[r2SCAN meta-GGA] Ca2Ag6Al3 (space group R-3c): formation energy = -0.27 eV atom⁻¹
[r2SCAN meta-GGA] NaGaSi2O6 clinopyroxene (remark: without LO-TO splitting): maximum zone-center phonon frequency (no LO-TO splitting) = 1061 cm^-1